With DFT-PBEsol, we obtain for SrCaN2H (space group P-1, triclinic) a polycrystalline longitudinal sound velocity of 4.745 km s⁻¹, a polycrystalline transverse sound velocity of 2.623 km s⁻¹ and a Debye temperature from elastic constants of 347.2 K.
With PET-OMAD-S (machine-learned potential), we obtain for Ba2HfPdO6 (space group Fm-3m, cubic) a polycrystalline longitudinal sound velocity of 5.974 km s⁻¹, a polycrystalline transverse sound velocity of 3.445 km s⁻¹ and a Debye temperature from elastic constants of 479.5 K.
Calculations on SnSi4Ge2C (space group Cm, monoclinic) with PET-OMAD-S (machine-learned potential) yield a polycrystalline longitudinal sound velocity of 5.940 km s⁻¹, a polycrystalline transverse sound velocity of 3.289 km s⁻¹ and a Debye temperature from elastic constants of 409.1 K.
Calculations on Co3Ir3Ni2Si4 (space group I-42m, tetragonal) with DFT-PBEsol yield a polycrystalline longitudinal sound velocity of 5.436 km s⁻¹, a polycrystalline transverse sound velocity of 2.528 km s⁻¹ and a Debye temperature from elastic constants of 360.2 K.
With DFT-PBEsol, we obtain for RbKAgSb (space group Ama2) a polycrystalline longitudinal sound velocity of 2.653 km s⁻¹, a polycrystalline transverse sound velocity of 1.422 km s⁻¹ and a Debye temperature from elastic constants of 144.7 K.
With DFT (r2SCAN), we obtain for NiTe2 (space group Pa-3, cubic) a polycrystalline longitudinal sound velocity of 4.056 km s⁻¹, a polycrystalline transverse sound velocity of 2.158 km s⁻¹ and a Debye temperature from elastic constants of 256.9 K.